DFT results

SOGGA predicts that the (11-20) surface of NiCuAl2 (R3m) (5.5 Å film) has an E_vac − EF of 4.42 eV.
r2SCAN+rVV10 predicts that SnH6C2OSF2 (P-1) has an average Bader volume per Sn atom of 27.0 Å^3, an average Bader volume per H atom of 6.0 Å^3, an average Bader volume per C atom of 11.3 Å^3, an average Bader volume per O atom of 15.9 Å^3, an average Bader volume per S atom of 15.3 Å^3 and an average Bader volume per F atom of 15.2 Å^3.